Simulation summary

cubic Ba2BiO6Ta (#225)
functional: DFT-PBE
conventional cell volume: 650.9 Å³
number of formula units Z: 4

Gd3Ru2Ge3 (Cmcm)
functional: DFT-r2SCAN
conventional cell volume (Z = 4): 657.0 Å³

Li4N2Sr (#47)
functional: DFT-r2SCAN
conventional cell volume (14 atoms): 194.6 Å³
volume per atom: 13.90 Å³

I4LiNa3 (#221)
functional: SevenNet-0 (machine-learned potential)
conventional cell volume: 263.6 Å³
number of atoms in the cell: 8
volume per atom: 32.95 Å³

IrO4W (#109)
functional: mBEEF
conventional cell volume: 265.1 Å³
number of formula units Z: 4

pyrite-type O2Os
functional: SCAN
conventional cell volume: 116.6 Å³
number of atoms in the cell: 12

Co3MnO6 (#146)
functional: r2SCAN+U
conventional cell volume (hexagonal axes, 30 atoms): 282.3 Å³

O6Sr2TiZr (#225)
functional: TPSS
conventional cell volume: 528.8 Å³
number of formula units Z: 4

Ag2Au6Ga2Sb (#8)
functional: DFT-HSE06
conventional cell volume: 397.6 Å³
number of formula units Z: 2
volume per atom: 18.07 Å³

N5WY3 (#129)
functional: DFT-r2SCAN
conventional cell volume: 277.4 Å³
number of atoms in the cell: 18
volume per atom: 15.41 Å³

F3H4NS (#1)
functional: r2SCAN+rVV10
conventional cell volume: 94.86 Å³
number of formula units Z: 1

C4RuSc3 (#71)
functional: DFT-PBEsol
conventional cell volume: 179.8 Å³
number of formula units Z: 2
volume per atom: 11.24 Å³